First-principles data

Formula & Space group & Case & lab value & Functional & Computed smallest direct gap [eV] \\
\hline
TiSiO4 & Cmmm & - & - & DFT-PBEsol & 1.046 \\
PbMgSe2 & R-3m & on the lattice of PbCdSe2 & - & DFT-r2SCAN & 1.281 \\
aluminum arsenide & - & external pressure of 3 GPa & AlAs (zincblende, F-43m) at ambient pressure: smallest direct gap = 3.14 eV (300 K, transmission) & HSE06@PBE & 3.112 \\
GeSiC2 & P-4m2 & - & - & GW (G0W0@PBE) & 2.590 \\